Simulation summary

TaV5C6 (C2/m); r²SCAN; NN V–C separation 2.05 Å; NN Ta–C separation 2.15 Å
triclinic C30H38O6 (P-1); r2SCAN+rVV10; NN H–O separation 1.04 Å; NN C–H separation 1.08 Å; NN C–O separation 1.27 Å; C–C nearest-neighbor distance 1.37 Å
Hg2SnSiP4 (I-4); r²SCAN; NN Si–P separation 2.26 Å; NN Sn–P separation 2.52 Å; NN Hg–P separation 2.55 Å
tetragonal InAuNb2 (I4/mmm); r²SCAN; NN Au–In separation 2.84 Å; Nb–Nb nearest-neighbor distance 2.84 Å
orthorhombic CuLaSrS3 (Cmcm); r²SCAN; NN Cu–S separation 2.33 Å; NN La–S separation 2.87 Å; NN Sr–S separation 3.03 Å
Y2Pt4GaSn3 (P-4m2); r²SCAN; NN Pt–Sn separation 2.56 Å; NN Pt–Ga separation 2.60 Å; NN Y–Pt separation 3.35 Å
cubic Rb2LiCmI6 (Fm-3m); r2SCAN+rVV10; NN Li–I separation 2.91 Å; closest curium–iodine separation 3.04 Å; NN Rb–I separation 4.20 Å
monoclinic Ni2Gd3 (C2/m); r²SCAN; Ni–Ni nearest-neighbor distance 2.58 Å; NN Gd–Ni separation 2.77 Å
monoclinic C10H8N6 (P21); r2SCAN+rVV10; NN H–N separation 1.06 Å; NN C–H separation 1.08 Å; N–N nearest-neighbor distance 1.29 Å; NN C–N separation 1.32 Å; C–C nearest-neighbor distance 1.36 Å
orthorhombic PdRh3V2 (Cmmm); r²SCAN; NN V–Rh separation 2.64 Å; NN Rh–Pd separation 2.67 Å
tetragonal Ga4Cu4Pd (I4/mmm); r²SCAN; NN Pd–Ga separation 2.57 Å; Cu–Cu nearest-neighbor distance 2.59 Å
Na3TlIn2Br6 (C2/m); r2SCAN+rVV10; NN Na–Br separation 2.96 Å; NN In–Br separation 3.28 Å; NN Tl–Br separation 3.29 Å
orthorhombic NbTa2O7F (Cmmm); r²SCAN; NN Nb–O separation 1.92 Å; NN Ta–O separation 1.93 Å; NN Ta–F separation 2.12 Å
monoclinic C14H16CdN2O6S (C2/c); r2SCAN+rVV10; NN H–O separation 0.98 Å; NN H–C separation 1.08 Å; NN N–C separation 1.33 Å; C–C nearest-neighbor distance 1.36 Å; NN O–S separation 1.48 Å; NN Cd–O separation 2.30 Å
monoclinic TlK2CsCl4 (P2/m); r2SCAN+rVV10; NN K–Cl separation 3.08 Å; NN Tl–Cl separation 3.26 Å; NN Cs–Cl separation 3.35 Å
orthorhombic Ga3RuScY2Ge2 (Amm2); r²SCAN; NN Ru–Ga separation 2.59 Å; NN Ga–Ge separation 2.67 Å; NN Sc–Ru separation 2.69 Å; NN Y–Ru separation 2.91 Å
orthorhombic Bi3InBa2 (Pnma); r2SCAN+rVV10; NN In–Bi separation 3.03 Å; Bi–Bi nearest-neighbor distance 3.06 Å; NN Ba–Bi separation 3.53 Å
orthorhombic RhPd2S2 (Ibam); r²SCAN; NN Pd–S separation 2.32 Å; NN Rh–S separation 2.34 Å
monoclinic Ga3Pd2Sc2Ge (Cm); r²SCAN; NN Ga–Ge separation 2.53 Å; NN Pd–Ga separation 2.54 Å; NN Pd–Ge separation 2.55 Å; NN Sc–Pd separation 2.81 Å
tetragonal V2Ce3N6 (I4/mmm); r²SCAN; NN V–N separation 1.84 Å; NN Ce–N separation 2.40 Å
monoclinic Co3SrP2 (C2/m); r²SCAN; NN Co–P separation 2.17 Å; NN Sr–P separation 2.99 Å
BaSb(PO4)2 (P-3); r²SCAN; NN P–O separation 1.51 Å; NN Sb–O separation 2.12 Å; NN Ba–O separation 2.92 Å
orthorhombic AlFeNb (Amm2); r²SCAN; Fe–Fe nearest-neighbor distance 2.39 Å; NN Fe–Al separation 2.43 Å; NN Nb–Al separation 2.85 Å; NN Nb–Fe separation 2.87 Å
Hf5MoN6 (C2/m); r²SCAN; NN Hf–N separation 2.21 Å; NN Mo–N separation 2.28 Å